DFT results

Q: What does DFT-PBEsol give for SrMgCdP2 (P21/m)?
A: The cell volume V (10 atoms) is 228.8 Å³.

Task: estimate the DFT-r2SCAN result for LiPd$_2$Cu$_2$ (I4/mmm).
Answer: volume of the conventional unit cell 127.8 Å³, number of atoms in the cell 10 and volume per atom 12.78 Å³